Simulation summary

| Formula | Space group | Method | Result |
|---|---|---|---|
| BaAlSn | P$\bar{6}$m2 | r2SCAN meta-GGA | plasma frequency 3.38 eV; rms Fermi velocity 5.67 ×10⁵ m/s; resistivity times mean free path 24.9 ×10⁻¹⁶ Ω m²; lowest plasma frequency 2.33 eV; highest plasma frequency 3.80 eV; resistivity times mean free path along best axis 20.1 ×10⁻¹⁶ Ω m² |
| Mg6Cu16Si7-type Hf$_{6}$Ni$_{16}$Ge$_{7}$ | - | r2SCAN meta-GGA | plasma frequency 2.11 eV; rms Fermi velocity 2.08 ×10⁵ m/s; resistivity times mean free path 25.3 ×10⁻¹⁶ Ω m² |
| Y$_{2}$CuAl$_{8}$ | P4/mmm | r2SCAN meta-GGA | plasma frequency 4.87 eV; rms Fermi velocity 6.99 ×10⁵ m/s; resistivity times mean free path 16.4 ×10⁻¹⁶ Ω m²; lowest plasma frequency 3.57 eV; highest plasma frequency 5.41 eV; resistivity times mean free path along best axis 13.8 ×10⁻¹⁶ Ω m² |
| Mg3NiIn | Pmma | r2SCAN meta-GGA | plasma frequency 5.11 eV; rms Fermi velocity 7.59 ×10⁵ m/s; resistivity times mean free path 15.5 ×10⁻¹⁶ Ω m²; lowest plasma frequency 4.32 eV; highest plasma frequency 5.51 eV; resistivity times mean free path along best axis 13.7 ×10⁻¹⁶ Ω m² |
| Sb$_{11}$S$_{18}$ | P1 | r²SCAN+rVV10 | plasma frequency 0.96 eV; rms Fermi velocity 2.17 ×10⁵ m/s; resistivity times mean free path 125 ×10⁻¹⁶ Ω m²; lowest plasma frequency 0.27 eV; highest plasma frequency 1.34 eV; resistivity times mean free path along best axis 66.9 ×10⁻¹⁶ Ω m² |
| SnGeTe$_{3}$ | P$\bar{3}$1m | r²SCAN+rVV10 | plasma frequency 2.52 eV; rms Fermi velocity 4.02 ×10⁵ m/s; resistivity times mean free path 37.4 ×10⁻¹⁶ Ω m²; lowest plasma frequency 2.48 eV; highest plasma frequency 2.54 eV; resistivity times mean free path along best axis 33.5 ×10⁻¹⁶ Ω m² |
| YAg$_{2}$SnS$_{4}$ | I$\bar{4}$m2 | r2SCAN meta-GGA | plasma frequency 3.39 eV; rms Fermi velocity 6.26 ×10⁵ m/s; resistivity times mean free path 27.9 ×10⁻¹⁶ Ω m²; lowest plasma frequency 1.63 eV; highest plasma frequency 3.99 eV; resistivity times mean free path along best axis 20.2 ×10⁻¹⁶ Ω m² |
| In$_{5}$Bi | Cmmm | r2SCAN meta-GGA | plasma frequency 7.04 eV; rms Fermi velocity 10.6 ×10⁵ m/s; resistivity times mean free path 11.2 ×10⁻¹⁶ Ω m²; lowest plasma frequency 6.76 eV; highest plasma frequency 7.33 eV; resistivity times mean free path along best axis 10.5 ×10⁻¹⁶ Ω m² |
| Ca$_{4}$MgPd$_{3}$ | I4/mcm | r2SCAN meta-GGA | plasma frequency 2.92 eV; rms Fermi velocity 4.31 ×10⁵ m/s; resistivity times mean free path 27.5 ×10⁻¹⁶ Ω m²; lowest plasma frequency 2.87 eV; highest plasma frequency 3.02 eV; resistivity times mean free path along best axis 25.1 ×10⁻¹⁶ Ω m² |
| AgPtAsO$_{6}$ | P$\bar{3}$1c | r2SCAN meta-GGA | plasma frequency 0.84 eV; rms Fermi velocity 1.26 ×10⁵ m/s; resistivity times mean free path 95.0 ×10⁻¹⁶ Ω m²; lowest plasma frequency 0.68 eV; highest plasma frequency 0.91 eV; resistivity times mean free path along best axis 82.8 ×10⁻¹⁶ Ω m² |
| Hf2TiRh | P4/mmm | r2SCAN meta-GGA | plasma frequency 3.50 eV; rms Fermi velocity 4.29 ×10⁵ m/s; resistivity times mean free path 18.9 ×10⁻¹⁶ Ω m²; lowest plasma frequency 3.10 eV; highest plasma frequency 4.18 eV; resistivity times mean free path along best axis 15.1 ×10⁻¹⁶ Ω m² |
| magnesium | P6$_{3}$/mmc | r2SCAN meta-GGA | plasma frequency 7.36 eV; rms Fermi velocity 10.6 ×10⁵ m/s; resistivity times mean free path 10.1 ×10⁻¹⁶ Ω m²; lowest plasma frequency 6.98 eV; highest plasma frequency 8.06 eV; resistivity times mean free path along best axis 9.02 ×10⁻¹⁶ Ω m² |
| TiMoZn$_{4}$ | F$\bar{4}$3m | r2SCAN meta-GGA | plasma frequency 2.61 eV; rms Fermi velocity 2.97 ×10⁵ m/s; resistivity times mean free path 22.2 ×10⁻¹⁶ Ω m² |
| Pt$_{4}$Zn$_{7}$Ga | P$\bar{1}$ | r2SCAN meta-GGA | plasma frequency 4.67 eV; rms Fermi velocity 6.81 ×10⁵ m/s; resistivity times mean free path 16.6 ×10⁻¹⁶ Ω m²; lowest plasma frequency 3.56 eV; highest plasma frequency 5.69 eV; resistivity times mean free path along best axis 11.8 ×10⁻¹⁶ Ω m² |
| Mg$_{5}$Pd$_{10}$Si$_{16}$ | F$\bar{4}$3m | r2SCAN meta-GGA | plasma frequency 1.24 eV; rms Fermi velocity 2.18 ×10⁵ m/s; resistivity times mean free path 78.9 ×10⁻¹⁶ Ω m² |
| MgAgGa$_{4}$ | P2/m | r2SCAN meta-GGA | plasma frequency 8.61 eV; rms Fermi velocity 12.4 ×10⁵ m/s; resistivity times mean free path 8.59 ×10⁻¹⁶ Ω m²; lowest plasma frequency 7.84 eV; highest plasma frequency 9.20 eV; resistivity times mean free path along best axis 7.80 ×10⁻¹⁶ Ω m² |
| Zr$_{4}$Cu$_{2}$S | C2/m | r2SCAN meta-GGA | plasma frequency 2.89 eV; rms Fermi velocity 2.70 ×10⁵ m/s; resistivity times mean free path 17.3 ×10⁻¹⁶ Ω m²; lowest plasma frequency 2.37 eV; highest plasma frequency 3.42 eV; resistivity times mean free path along best axis 12.0 ×10⁻¹⁶ Ω m² |
| ordered NiSb$_{0.5}$As$_{0.5}$ | Pbcm | r2SCAN meta-GGA | plasma frequency 5.66 eV; rms Fermi velocity 6.48 ×10⁵ m/s; resistivity times mean free path 10.7 ×10⁻¹⁶ Ω m²; lowest plasma frequency 5.59 eV; highest plasma frequency 5.70 eV; resistivity times mean free path along best axis 10.2 ×10⁻¹⁶ Ω m² |
| BaZnInBi$_{2}$ | C2/m | r²SCAN+rVV10 | plasma frequency 2.98 eV; rms Fermi velocity 6.74 ×10⁵ m/s; resistivity times mean free path 40.6 ×10⁻¹⁶ Ω m²; lowest plasma frequency 1.10 eV; highest plasma frequency 4.61 eV; resistivity times mean free path along best axis 19.2 ×10⁻¹⁶ Ω m² |
| Fe$_{3}$Co$_{2}$ | P4/mmm | r2SCAN meta-GGA | plasma frequency 6.15 eV; rms Fermi velocity 7.04 ×10⁵ m/s; resistivity times mean free path 12.1 ×10⁻¹⁶ Ω m²; lowest plasma frequency 6.03 eV; highest plasma frequency 6.37 eV; resistivity times mean free path along best axis 11.5 ×10⁻¹⁶ Ω m² |
| Nb$_{2}$Cr$_{3}$Si$_{3}$ | Amm2 | r2SCAN meta-GGA | plasma frequency 2.04 eV; rms Fermi velocity 1.79 ×10⁵ m/s; lowest plasma frequency 1.55 eV; highest plasma frequency 2.77 eV |
| Nb$_{13}$Pt$_{3}$ | Amm2 | r2SCAN meta-GGA | plasma frequency 3.88 eV; rms Fermi velocity 3.40 ×10⁵ m/s; resistivity times mean free path 12.5 ×10⁻¹⁶ Ω m²; lowest plasma frequency 3.57 eV; highest plasma frequency 4.07 eV; resistivity times mean free path along best axis 11.3 ×10⁻¹⁶ Ω m² |
| TeSeBr | Cmcm | r²SCAN+rVV10 | plasma frequency 4.12 eV; rms Fermi velocity 8.93 ×10⁵ m/s; resistivity times mean free path 28.2 ×10⁻¹⁶ Ω m²; lowest plasma frequency 0.61 eV; highest plasma frequency 6.79 eV; resistivity times mean free path along best axis 10.5 ×10⁻¹⁶ Ω m² |
| Hf$_{3}$VIn$_{2}$C$_{2}$ | P3m1 | r2SCAN meta-GGA | plasma frequency 2.92 eV; rms Fermi velocity 3.79 ×10⁵ m/s; resistivity times mean free path 28.8 ×10⁻¹⁶ Ω m²; lowest plasma frequency 1.24 eV; highest plasma frequency 3.46 eV; resistivity times mean free path along best axis 21.1 ×10⁻¹⁶ Ω m² |
| Mg2Ir3PtSn4 | P-4m2 | r2SCAN meta-GGA | plasma frequency 3.73 eV; rms Fermi velocity 5.07 ×10⁵ m/s; resistivity times mean free path 19.5 ×10⁻¹⁶ Ω m²; lowest plasma frequency 3.14 eV; highest plasma frequency 4.00 eV; resistivity times mean free path along best axis 16.5 ×10⁻¹⁶ Ω m² |
| Mg$_{6}$ZnCrO$_{8}$ | P4/mmm | r²SCAN+U | plasma frequency 1.85 eV; rms Fermi velocity 4.68 ×10⁵ m/s; resistivity times mean free path 68.6 ×10⁻¹⁶ Ω m²; lowest plasma frequency 0.29 eV; highest plasma frequency 2.26 eV; resistivity times mean free path along best axis 46.3 ×10⁻¹⁶ Ω m² |
| Rh$_{2}$CuSi | P4/mmm | r2SCAN meta-GGA | plasma frequency 5.06 eV; rms Fermi velocity 5.76 ×10⁵ m/s; resistivity times mean free path 12.3 ×10⁻¹⁶ Ω m²; lowest plasma frequency 4.40 eV; highest plasma frequency 5.37 eV; resistivity times mean free path along best axis 11.0 ×10⁻¹⁶ Ω m² |
| La6Pt5Cu | P-1 | r2SCAN meta-GGA | plasma frequency 2.96 eV; rms Fermi velocity 3.57 ×10⁵ m/s; resistivity times mean free path 21.5 ×10⁻¹⁶ Ω m²; lowest plasma frequency 2.79 eV; highest plasma frequency 3.12 eV; resistivity times mean free path along best axis 19.4 ×10⁻¹⁶ Ω m² |
| ScZrAuIn | P4mm | r2SCAN meta-GGA | plasma frequency 4.10 eV; rms Fermi velocity 4.16 ×10⁵ m/s; resistivity times mean free path 13.7 ×10⁻¹⁶ Ω m²; lowest plasma frequency 3.95 eV; highest plasma frequency 4.38 eV; resistivity times mean free path along best axis 13.6 ×10⁻¹⁶ Ω m² |
| tin sesquiselenide | P$\bar{3}$m1 | r²SCAN+rVV10 | plasma frequency 2.89 eV; rms Fermi velocity 5.11 ×10⁵ m/s; resistivity times mean free path 31.7 ×10⁻¹⁶ Ω m²; lowest plasma frequency 2.54 eV; highest plasma frequency 3.05 eV; resistivity times mean free path along best axis 29.0 ×10⁻¹⁶ Ω m² |
| Sc3MgPt4 | P4/mmm | r2SCAN meta-GGA | plasma frequency 6.88 eV; rms Fermi velocity 7.91 ×10⁵ m/s; resistivity times mean free path 8.57 ×10⁻¹⁶ Ω m²; lowest plasma frequency 6.79 eV; highest plasma frequency 7.07 eV; resistivity times mean free path along best axis 8.00 ×10⁻¹⁶ Ω m² |
| Sc$_{2}$Pd$_{3}$Ga | P$\bar{3}$m1 | r2SCAN meta-GGA | plasma frequency 4.26 eV; rms Fermi velocity 4.55 ×10⁵ m/s; resistivity times mean free path 13.2 ×10⁻¹⁶ Ω m²; lowest plasma frequency 4.12 eV; highest plasma frequency 4.55 eV; resistivity times mean free path along best axis 11.9 ×10⁻¹⁶ Ω m² |